DFT results

Q: What does DFT (r2SCAN) give for Pd5CuAl2 (Pbam)?
A: The shear modulus μ is 60.9 GPa, the E-modulus is 164 GPa, the negative ratio of transverse to axial strain is 0.35, the density is 9.60 g/cc, the B is 178 GPa and the universal anisotropic index is 1.0.

Task: estimate the r2SCAN+U result for InVF3 (Pm-3m).
Answer: shear modulus μ 29.3 GPa, E-modulus 78.2 GPa, negative ratio of transverse to axial strain 0.34, density 5.04 g/cc, B 79.3 GPa and universal anisotropic index 1.6